Simulation summary

According to HSE06, Nb2V4N3 (C2) has a lowest ω_opt(Γ) (< 0 if imaginary) of 167.3 cm⁻¹. At the r2SCAN+rVV10 with HSE06 band edges level, the Au(111)/Ga2O3(100) (β-gallia structure) interface shows an n-type Schottky barrier of 1.09 eV. When Au on Ga2O3 (β) is measured, the Schottky barrier for electrons is 1.38 eV (I-V). At the r²SCAN level, Zr2Ni2As3 (C2/m) shows a formation energy per atom of -0.9 eV per atom. According to PET-OMat-S (machine-learned potential), MgSiBi2 (P4/mmm) has a B0 of 51 GPa. At the r²SCAN level, Ca3Rh2Si2 (Pbcm) shows a principal EFG component Vzz at the Rh site of -12.7 ×10²¹ V/m² and an EFG asymmetry (Rh) of 0.66. According to r²SCAN, Mn2Ge (P-62m) has a mean Mn Bader volume of 12.4 Å³ and a mean Ge Bader volume of 17.6 Å³. According to HSE06, AuInS2 (P4_2/m) (-0.5% (001) biaxial strain) has a CBM effective mass of 1.29 m_0. According to r2SCAN+rVV10 with HSE06 band edges, ZnO(11-20) deposited on InF3(01-12) has a valence band discontinuity ΔEv (positive if higher in the film) of 2.73 eV and a conduction band discontinuity ΔEc (positive if higher in the film) of -1.18 eV. At the r²SCAN level, Mg3PtN (Pm-3m) shows a B0 of 107 GPa. At the r²SCAN level, AgAsSe2 (R-3m) shows a pressure derivative of the band gap of -17.8 meV/GPa, a theoretical volume deformation potential of the band gap aV of 1.26 eV, a theoretical hydrostatic deformation potential of the lowest direct gap (dE/d ln V) of -0.66 eV and a modulus of hydrostatic compression of 70.8 GPa. According to r2SCAN with HSE06 band edges, a N_S center in RbBS3 (P2_1/c) (Wyckoff position 4e at (0.06, 0.7, 0.87)) has an ε(+/0) − Ev of 0.47 eV, an Ec − ε(+/0) of 3.00 eV, an ε(0/-) − Ev of 1.35 eV and an Ec − ε(0/-) of 2.12 eV. At the HSE06 level, Cs4BaSr3As4O12 (P3) shows a κL along the highest-κL direction (BTE, HSE06, 300 K) of 0.99 W/m·K.